Calculated properties

Q: What does r2SCAN+rVV10 give for WTaTe4 (space group Cm, No. 8)?
A: The layer thickness between outermost nuclei is 4.27 Å, the layer spacing in the crystal is 6.82 Å and the shortest contact between layers is 3.77 Å.